Simulation summary

TlAlGa6La8 (space group Fmm2) | PET-MAD-S 1.6 (machine-learned potential) | heat of formation -0.63 eV per atom
CrLa2Si2 (space group C2/m) | DFT-r2SCAN | heat of formation -0.62 eV per atom
Pu3AcTl2O12 (space group C2/m) | r2SCAN+U | heat of formation -2.44 eV per atom
Au2Ba3 (space group R-3) | DFT-r2SCAN | heat of formation -0.66 eV per atom
AlGaS3 (space group Cmc21) | MACE-MPA-0+D3(BJ) (machine-learned potential) | heat of formation -0.98 eV per atom
KVS2O8 (space group C2/m) | r2SCAN+U | heat of formation -1.98 eV per atom
Ga5AlN6 (space group C222) | DFT-r2SCAN | heat of formation -0.81 eV per atom
BiNi3O6 (space group P212121) | r2SCAN+U+rVV10 | heat of formation -1.04 eV per atom
TiFeAsSe2 (space group P21/m) | r2SCAN+rVV10 | heat of formation -0.81 eV per atom
La2Al3Sn (space group Pmm2) | DFT-r2SCAN | heat of formation -0.63 eV per atom
IrY6O12 (space group R-3) | r2SCANh | heat of formation -3.27 eV per atom
SnIn2Ba2N4 (space group C2/c), no spin | DFT-r2SCAN | heat of formation -0.22 eV per atom
Pt3Ba2Ge5 (space group Ibam) | DFT-r2SCAN | heat of formation -0.73 eV per atom
W2O3I4 (space group C2/m) | r2SCAN+D4 | heat of formation -1.13 eV per atom
Al2Ga2P3Sb (space group C2) | SG4 | heat of formation -0.30 eV per atom
ordered Mg0.4Zn0.6Te (space group I-4m2) | TM (remark: doubtful: it includes the strain energy of another functional's geometry) | heat of formation -0.53 eV per atom
Nb0.75Cr0.25B2 (space group P6/mmm), random mixed crystal | DFT-r2SCAN | heat of formation -0.65 eV per atom
AuPt2La6N (space group P21/c) | DFT-r2SCAN | heat of formation -0.97 eV per atom
VPuBr6 (space group C2/m) | r2SCAN+U+rVV10 | heat of formation -1.42 eV per atom
Pd3Ni3Se8 (space group R-3m) | DFT-r2SCAN | heat of formation -0.33 eV per atom
GaYBa2Te5 (space group Cmc21) | DFT (LDA) | heat of formation -1.32 eV per atom
Al2W5Ti (space group P-4m2) | SevenNet-l3i5 (machine-learned potential) | heat of formation -0.15 eV per atom
Al5CuNi3 (space group R3m) | DFT-r2SCAN | heat of formation -0.54 eV per atom
Cu2Y2Ge (space group Cmmm) | BEEF-vdW | heat of formation -0.45 eV per atom
Al6Mn2LuLa (space group Fm-3m) | DFT (LDA) | heat of formation -0.25 eV per atom
BiZnRb (space group P-6m2) | DFT (LDA) | heat of formation -0.28 eV per atom
Ta3Ru4Al (space group P4/mmm) | MS-PBEl (remark: doubtful: it includes the strain energy of another functional's geometry) | heat of formation -0.52 eV per atom
Al3GaAs3Sb (space group Cm) | SevenNet-l3i5 (machine-learned potential) | heat of formation -0.38 eV per atom
Sr2Si5N8 (space group Pmn21) | DFT (LDA) | heat of formation -1.53 eV per atom
ZrTeFI (space group R3m), R3m order with 55% unlike pairs | r2SCAN+D3(BJ) | heat of formation -1.94 eV per atom
InO (space group I4/mmm) | DFT-r2SCAN | heat of formation -1.55 eV per atom
Fe5CaSr4O15 (space group P4/m) | r2SCAN+U | heat of formation -2.23 eV per atom